Computed values

RbSm2CuS4 in Cmcm by DFT-r2SCAN -> mean Bader charge (Rb) 0.82 e, mean Bader charge (Sm) 1.94 e, mean Bader charge (Cu) 0.45 e, mean Bader charge (S) -1.29 e
Zn2Be3Ge2Si3N10 in Pmc21 by DFT-HSE06 -> energy of formation -0.84 eV/atom
MgTeO4 in P2/c, lithium incorporated on the magnesium sublattice by DFT-HSE06 (remark: further charges may be stable) -> transition level above valence band (0/-1) 0.91 eV, transition level below conduction band (0/-1) 2.71 eV
Gd3Ni8Al in P63/mmc by DFT-r2SCAN -> resistivity times mean free path along worst axis 26.9 ×10⁻¹⁶ Ω m², spin polarisation of current -28 %
Pt3Pd3Co2 in Fmmm by DFT-PBEsol -> bulk modulus 235 GPa
RbCs2AsF6 in Fm-3m by G0W0+BSE -> binding energy of the lowest direct exciton 1.711 eV, energy of the lowest bright exciton 4.778 eV, onset of strong absorption (10 per μm) 4.584 eV, reflectance at 589 nm 5.592 %, refractive index at 589 nm 1.619
Mn3Cs2I8 in C2/m by r2SCAN+U+rVV10 -> Neel temperature 2.7 K, mean field temperature 10 K, Curie Weiss temperature 4.4 K, magnon bandwidth 2.2 meV, fastest magnon speed 0.31 km/s
NpHgSr2S5 in Cmc21 by r2SCAN+rVV10 -> site moments (Np) 2.92 μB
LiNa2AsSe4 in I-4 by DFT-PBEsol -> volume 25.0 Å³/atom
V2TiGaO6 in R3 by r2SCAN+U -> gap slope with pressure -1.4 meV/GPa, calculated gap slope with log volume 0.28 eV, calculated least direct gap slope with log volume 0.20 eV, log moment slope with log volume 0.23, hydrostatic bulk modulus 208 GPa
Cr4Zr2Si5 in Ibam by DFT-r2SCAN -> states at the Fermi level per eV per atom of its element (Zr 4d) 0.60, states at the Fermi level per eV per atom of its element (Cr 3d) 0.79, states at the Fermi level per eV per atom of its element (Si 3p) 0.098
VRuLaSi2 in I-4m2 by DFT-PBEsol -> lowest optical phonon at the zone centre (negative if imaginary) 110.6 cm⁻¹
CdRb2Cl3F in Immm by r2SCAN+rVV10 -> electrons per atom (filled shells, F 2p) 5.8, band centre from the valence band top (filled shells, F 2p) -1.88 eV
Zn4HfSc3 in P4/mmm by DFT-r2SCAN -> states at Fermi level with spin-orbit coupling 0.79 per eV per atom, cohesive energy with spin-orbit coupling 3.35 eV/atom
GaCuTi4N2 in P-6m2 by DFT-r2SCAN -> phonon-limited resistivity at 300 K 51.4 μΩ cm
Ni–W–Si glass (76 at.% Ni, 12 at.% W and 12 at.% Si) by DFT-r2SCAN (remark: a learned potential made the glass; some cells are partly ordered) -> density 10.3 g/cm³
CrAsSe in P213 by DFT-PBEsol -> largest spin moment on one atom 2.858 μB, Poisson's ratio (Hill average) 0.258, longitudinal speed of sound in a polycrystal 5.318 km/s, transverse speed of sound in a polycrystal 3.038 km/s, elastic Debye temperature 381.8 K
NiLaSi2 in Cmcm by DFT-r2SCAN -> volume 18.0 Å³/atom
zinc orthogermanate (Zn2GeO4) in R-3 by r2SCANh -> calculated least direct gap 3.73 eV; vs measured: band gap = 4.68 eV
Pd4Sr2LiAs3 in P-4m2 by DFT-r2SCAN -> field gradient Vzz (Li) 0.12 ×10²¹ V/m², field gradient's asymmetry (Li) 0.00, quadrupole coupling size (Li) 0.120 MHz, highest NQR line (Li) 0.060 MHz, field gradient Vzz (Sr) -1.44 ×10²¹ V/m², field gradient's asymmetry (Sr) 0.04
Zn2Mg2CsP3 in Pmmm by DFT-r2SCAN -> field gradient Vzz (Cs) -3.35 ×10²¹ V/m², field gradient's asymmetry (Cs) 0.45, quadrupole coupling size (Cs) 0.278 MHz, highest NQR line (Cs) 0.058 MHz, field gradient Vzz (Mg) -1.32 ×10²¹ V/m², field gradient's asymmetry (Mg) 0.55
Y2AuSn in P21/m by DFT-r2SCAN -> reflectance (450 nm) 39 %, reflectance (550 nm) 47 %, reflectance (633 nm) 52 %, reflectance (650 nm) 52 %
ruthenium deposited on Cd2SeTe(001) by r2SCAN with HSE06 band edges (remark: this method failed a lab check: a barrier's change between two contacts on one III–V crystal; this method failed a lab check: a barrier's change between two nitrides or other such compounds on Si or Ge) -> electron barrier 0.232 eV, hole barrier 0.865 eV
Sn5IrLa in P4/mmm by DFT-r2SCAN -> plasma frequency 3.94 eV, rms Fermi velocity 5.26 ×10⁵ m/s, resistivity times mean free path 18.4 ×10⁻¹⁶ Ω m², lowest plasma frequency 3.79 eV, highest plasma frequency 4.01 eV, resistivity times mean free path along best axis 17.3 ×10⁻¹⁶ Ω m²